At the r2SCAN meta-GGA level, Zr5Bi [Cmmm] shows a Drude plasma frequency of 2.84 eV, a root-mean-square Fermi velocity of 2.74 ×10⁵ m/s, a bulk resistivity × electron mean free path of 17.9 ×10⁻¹⁶ Ω m², a lowest plasma frequency ωp of 2.59 eV, a largest principal plasma frequency of 3.17 eV and an electrical resistivity times electron mean free path (ρ·λ) for transport along the best axis of 14.5 ×10⁻¹⁶ Ω m². According to r2SCAN meta-GGA, LaTiB4 [P6/mmm] has a Drude plasma frequency of 4.99 eV, a root-mean-square Fermi velocity of 5.75 ×10⁵ m/s, a bulk resistivity × electron mean free path of 11.9 ×10⁻¹⁶ Ω m², a lowest plasma frequency ωp of 3.27 eV, a largest principal plasma frequency of 5.66 eV and an electrical resistivity times electron mean free path (ρ·λ) for transport along the best axis of 9.46 ×10⁻¹⁶ Ω m². At the r2SCAN meta-GGA level, Cr4Cu3S8 [R3m] shows a Drude plasma frequency of 1.33 eV, a root-mean-square Fermi velocity of 1.80 ×10⁵ m/s, a bulk resistivity × electron mean free path of 56.1 ×10⁻¹⁶ Ω m², a lowest plasma frequency ωp of 1.16 eV, a largest principal plasma frequency of 1.41 eV and an electrical resistivity times electron mean free path (ρ·λ) for transport along the best axis of 51.1 ×10⁻¹⁶ Ω m². According to r2SCAN meta-GGA, In4Ag2Sr3 [C2/m] has a Drude plasma frequency of 3.26 eV, a root-mean-square Fermi velocity of 5.10 ×10⁵ m/s, a bulk resistivity × electron mean free path of 25.8 ×10⁻¹⁶ Ω m², a lowest plasma frequency ωp of 2.39 eV, a largest principal plasma frequency of 3.97 eV and an electrical resistivity times electron mean free path (ρ·λ) for transport along the best axis of 17.2 ×10⁻¹⁶ Ω m². At the r2SCAN meta-GGA level, SnAuLa [P6_3/mmc] shows a Drude plasma frequency of 1.65 eV, a root-mean-square Fermi velocity of 3.67 ×10⁵ m/s, a bulk resistivity × electron mean free path of 87.5 ×10⁻¹⁶ Ω m², a lowest plasma frequency ωp of 0.86 eV, a largest principal plasma frequency of 1.93 eV and an electrical resistivity times electron mean free path (ρ·λ) for transport along the best axis of 67.0 ×10⁻¹⁶ Ω m².